Calculated properties

Within DFT (r2SCAN), TaCoAl (Cmcm) is found to have a volume of 14 Å³/atom.

N_O in rhombohedral CaZrS3O12 (R3c) (site 18b at 0.19 0.45 0.32) was studied in r²SCAN with HSE06 band edges, where its zero phonon line (electron capture at charge 0) equals 3.46 eV, its relaxation energy (electron capture at charge 0) equals 1.58 eV, its mean phonon energy (electron capture at charge 0) equals 82 meV, its lower bound on the Huang Rhys factor (electron capture at charge 0) equals 19.3, its classical barrier to nonradiative capture (electron capture at charge 0) equals 0.56 eV and its emission peak if radiative (electron capture at charge 0) equals 1.88 eV.

Within DFT (r2SCAN), monoclinic LiBrF4 (C2/c) is found to have an electron density of states mass of 2.1 m_e, an effective density of conduction states at 300 K of 7.6e+19 per cm³, a distance to the next conduction band of 0.18 eV, a hole mass of 12 m_e, a hole density of states mass of 9.5 m_e and an effective density of valence states at 300 K of 7.3e+20 per cm³.

MnP-type rhodium monoarsenide was studied in DFT (r2SCAN), where its mean linear thermal expansion (100 K) equals 7.8 ppm/K, its mean linear thermal expansion (200 K) equals 10.5 ppm/K, its mean linear thermal expansion (300 K) equals 11.2 ppm/K, its mean linear thermal expansion (400 K) equals 11.5 ppm/K, its mean linear thermal expansion (500 K) equals 11.7 ppm/K and its mean linear thermal expansion (700 K) equals 11.8 ppm/K.

Within r²SCAN+rVV10, monoclinic BiAgO2 (P21/m) is found to have an electron mass within layers of 0.55 m_e, an electron density of states mass of 0.87 m_e, an effective density of conduction states at 300 K of 2e+19 per cm³, a distance to the next conduction band of 0.62 eV, a hole mass of 3.5 m_e and a hole mass within layers of 3.3 m_e.

Within r²SCAN with HSE06 band edges, interstitial S in CaB4S7 (Pmn21) is found to have a unpaired electrons (charge +2) of 0.00, a unpaired electrons (charge +1) of 1, a unpaired electrons (charge 0) of 0.00 and a unpaired electrons (charge -2) of 0.00.

Within DFT (r2SCAN), tetragonal SnCr2Ge (I4/mmm) is found to have a largest atomic moment of 3.06 μB, a magnetisation of 0.00 T, a size of the spin polarisation at Fermi level of 0.00 % and a lead of parallel spins over the best other order of -323 meV per magnetic atom.

cubic RuMn4Ta (F-43m) was studied in DFT (r2SCAN), where its volume equals 12 Å³/atom.

The (10-11) facet of rhombohedral Ni2Se3 (R-3c) (10.0 Å film) was studied in AM05, where its work function equals 5.1 eV.

Within DFT (r2SCAN), the (100) facet of tetragonal Rh2PrP2 (P4/nmm) (top layer Rh2PrP2, then Rh2PrP2) is found to have a surface energy of 1.1 J/m2.

monoclinic C16H20O2P2 (P21/c) was studied in r²SCAN+rVV10, where its energy above hull equals 187 meV/atom, its cohesive energy equals 4.70 eV/atom and its density equals 1.36 g/cm³.

monoclinic CdHgS2 (Cm) was studied in BEEF-vdW, where its energy of formation equals -0.4 eV/atom.

Within Boltzmann equation in r²SCAN+rVV10, HfSe2S (P21/m) is found to have a share of the lattice thermal conductivity that is tunnelling between modes at 300 K by the Boltzmann equation in r2SCAN of 6.96 %, a mean width of the phonons, as a share of their frequency, at 300 K by the Boltzmann equation in r2SCAN of 5.67 % and a mean lattice thermal conductivity at 300 K by the Boltzmann equation in r2SCAN of 2.02 W/(m K).

Within hybrid DFT (HSE06), monoclinic Sc2GeTe4 (C2/m) is found to have a calculated least direct gap of 1.24 eV and a calculated band gap with spin-orbit coupling of 0.65 eV.

orthorhombic SnBi2CaO8 (Cmmm) was studied in DFT (r2SCAN), where its quadrupole coupling size (Bi) equals 288 MHz, its highest NQR line (Bi) equals 46.5 MHz, its field gradient Vzz (Sn) equals 11.9 ×10²¹ V/m² and its field gradient's asymmetry (Sn) equals 0.20.

orthorhombic Si4Ge3Sn (Pmm2) (+3% biaxial strain in the (010) plane) was studied in DFT (r2SCAN), where its energy relative to the unstrained cell equals 21.56 meV/atom and its mean in-plane stress, positive in tension equals 4.956 GPa.

tetragonal Ga2Sr3Se6 (I4/mmm) was studied in vdW-DF, where its energy of formation equals -1.4 eV/atom.

Within DFT (r2SCAN), Y2PdAg (P21/m) is found to have a wavelength (dip in reflectance) of 400 nm and a reflectance (dip in reflectance) of 33 %.

When MnCrF5 (orthorhombic) is measured, the density is 3.72 g/cm³. Within r²SCAN+U, MnCrF5 (C2/c) is found to have a shear modulus of 36.5 GPa, a Young's modulus of 96.2 GPa, a Poisson ratio of 0.32, a density of 3.71 g/cm³, a hydrostatic bulk modulus of 86.3 GPa and a universal anisotropy index of 3.6.

Within MACE-MPA-0 (machine-learned potential), tetragonal V2Ti2GeSi (P4mm) is found to have a bulk modulus of 148 GPa.

Within r²SCAN+D4, CS2O3F2 (P3121) is found to have a bulk modulus of 15 GPa.

cubic Al2Pd6Sr3 (Im-3m) was studied in DFT (r2SCAN), where its electrons outside the atoms per formula unit equals 0.15.

monoclinic In2Sc4CaS8 (C2/m) was studied in r²SCAN+rVV10, where its shear modulus equals 25 GPa and its Young's modulus equals 61 GPa.

orthorhombic PtPd2Ge (Fmmm) was studied in DFT (r2SCAN), where its energy of formation equals -0.4 eV/atom.

The (01-1) facet of triclinic Ta6S (P-1) (top layer Ta, then Ta and TaS) was studied in DFT (r2SCAN), where its work function equals 3.8 eV.

monoclinic C8H20CdI4N2 (P2/c) was studied in r²SCAN+rVV10, where its field gradient Vzz (N) equals -0.56 ×10²¹ V/m², its field gradient's asymmetry (N) equals 0.73, its quadrupole coupling size (N) equals 0.277 MHz, its highest NQR line (N) equals 0.258 MHz, its field gradient Vzz (Cd) equals 3.21 ×10²¹ V/m² and its field gradient's asymmetry (Cd) equals 0.33.

Within DFT-PBEsol, PbGe2Te3 (Cm) (-2% biaxial strain in the (001) plane) (remark: doubtful) is found to have a mean electronic relative permittivity of 42.19 and a long-wavelength refractive index (mean over directions) of 6.495.

N_Se in orthorhombic Pd3Nb2Se8 (Pbam) (site 4g at 0.03 0.84 0) was studied in r²SCAN with HSE06 band edges, where its transition level above valence band (+1/-1) equals 0.36 eV and its transition level below conduction band (+1/-1) equals 0.65 eV.

orthorhombic Sn2Pd2NbSc (Pmn21) (at 300 K) was studied in DFT (r2SCAN), where its frequency below which heat is carried in 100 nm grains (50%) equals 69 cm-1 and its frequency below which heat is carried in 100 nm grains (90%) equals 120 cm-1.

Within r²SCAN+rVV10, monoclinic C10H16I2N2O2 (P21/c) is found to have a calculated least direct gap with spin-orbit coupling of 2.34 eV.

hexagonal Cd3YP3 (P63/mmc) was studied in DFT (r2SCAN), where its nearest neighbours (Cd–P) equals 2.44 Å and its nearest neighbours (Y–P) equals 2.90 Å.

HfVGa (P4/nmm) was studied in DFT (r2SCAN), where its elastic constant (C11) equals 157 GPa, its elastic constant (C12) equals 141 GPa, its elastic constant (C13) equals 84.1 GPa, its elastic constant (C33) equals 258 GPa, its elastic constant (C44) equals 92.9 GPa and its elastic constant (C66) equals 143 GPa.